Calculated properties

YNi2Sn2 (space group P4/nmm) / r2SCAN / interband imaginary permittivity ε″ at 3 eV: 12 / interband imaginary permittivity ε″ at 5 eV: 9.1